First-principles data

Within r2SCAN meta-GGA, Ba2Zr7O16 (R-3) is found to have an E$_{hull}$ of 34 meV/atom, a cohesion energy of 7.22 eV atom⁻¹ and a density of 5.89 g/cm^3.
HgThV$_2$O$_8$ (No. 119) was studied in r2SCAN meta-GGA, where its electron band mass equals 1.50 m_e.
SrBi$_2$Se$_4$ (No. 63) was studied in r2SCAN+SOC, where its hole-band spin splitting equals 0.00 meV, its spin-splitting parameter α of the valence band equals 0.00 eV Å, its SOC-induced conduction-band spin splitting equals 0.00 meV and its SOC-induced spin-splitting parameter α (conduction band) equals 0.00 eV Å.
Within DFT (PBEsol), orthorhombic Nb2WCN2 (Amm2) (+3% shear strain between [010] and [001]) is found to have a calculated E$_g$ of 0.00 eV.
orthorhombic NdCoO3 (Pnma) (at 600 K) was studied in r2SCAN+U, where its κ$_{lat}$ equals 3.3 W/m·K, its lattice thermal conductivity κ$_{pure}$ of isotopically pure material equals 3.3 W/m·K, its phonon thermal conductivity κ$_{ph}$ in grains of size 100 nm equals 2.5 W/m·K, its thermal diffusivity of the lattice equals 0.92 mm²/s, its volumetric heat capacity at constant volume equals 3.57 MJ/(m³ K) and its heat-capacity-weighted mean anharmonic linewidth relative to frequency (%) equals 4.6.
Within r2SCAN meta-GGA, Ag8BiSe6 (R-3) is found to have a reflectance (λ = 450 nm) of 42 %, a reflectance (λ = 550 nm) of 39 %, a reflectance (λ = 633 nm) of 38 % and a reflectance (λ = 650 nm) of 37 %.
LaPd$_5$Sn (No. 123) was studied in r2SCAN meta-GGA, where its average La Bader charge equals 1.48 e, its average Pd Bader charge equals -0.45 e and its average Sn Bader charge equals 0.75 e.
Within r2SCAN meta-GGA, YCoPdSi$_2$ (No. 119) is found to have a max. atomic-sphere spin moment m$_s$ of 1.36 μ_B.
AgCuIn2Te4 (I-4) (at 300 K) was studied in r2SCAN+rVV10, where its wavenumber below which modes carry 50% of the heat in a polycrystal with 100 nm grains equals 32 1/cm and its wavenumber below which modes carry 90% of the heat in a polycrystal with 100 nm grains equals 77 1/cm.
BaMgF$_6$ (No. 12) was studied in r2SCAN meta-GGA, where its E$_{hull}$ equals 87 meV/atom, its cohesion energy equals 4.07 eV atom⁻¹ and its density equals 3.92 g/cm^3.
BaNiPaSe$_4$ (No. 11) was studied in r2SCAN+rVV10, where its calculated E$_g$ equals 0.00 eV.
PbGe(PO$_4$)$_2$ (No. 15) was studied in r2SCAN meta-GGA, where its enthalpy of formation equals -2.14 eV atom⁻¹.
Interstitial selenium ($\mathrm{Se_{i}}$) in spinel CdSc$_2$Se$_4$ was studied in r2SCAN+rVV10 with HSE06 band edges, where its (0/+1) donor level above the valence band equals 0.21 eV and its (0/+1) donor level below the conduction band equals 1.15 eV.
Within r2SCAN+U, a disordered solid solution of Sr$_2$Co$_{0.75}$Ca$_{0.25}$WO$_6$ (No. 2) is found to have an average volume per atom of 12.8 Å³/atom.
Within HSE06 hybrid DFT, a hydrogen interstitial ($\mathrm{H_{i}}$) in AgHg$_2$GaS$_4$ (No. 121) is found to have a (0/+1) donor level above the valence band of 1.19 eV and a (0/+1) donor level below the conduction band of 0.00 eV.
In6AlAs6P (R3m) was studied in HSE06 hybrid DFT, where its unit-cell parameter a equals 4.248 Å, its cell parameter along the c axis equals 72.86 Å, its density equals 5.234 g/cm^3, its average nearest-neighbor distance equals 2.574 Å, its minimum first-shell distance around As equals 2.555 Å and its maximum distance from As to its first-shell neighbors equals 2.649 Å.